Simulation summary

DFT (r2SCAN) predicts that ZrMg14Sc (space group P4/mmm, No. 123) has an EFG tensor eigenvalue Vzz for Sc of -0.36 ×10²¹ V/m², an asymmetry parameter η of the Sc EFG tensor of 0.00, a modulus of the scandium nuclear quadrupole coupling e²Qq/h of 1.92 MHz and a highest nuclear quadrupole resonance frequency of scandium of 0.411 MHz. DFT (r2SCAN) predicts that Rb2CaNp3O12 (space group C2/m) has a spin contribution to the total magnetic moment with SOC of 0.89 μB per formula unit.